Computed values

rev-vdW-DF2 predicts that Sn2GePb in P3m1 has a unit cell volume of 140.7 Å³, a number of atoms in the cell of 4 and a volume per atom of 35.17 Å³. r2SCAN gives rhombohedral CsK3Au4 intermetallic in R-3m a volume of the conventional unit cell (hexagonal axes, 24 atoms) of 784.6 Å³ and a volume per atom of 32.69 Å³.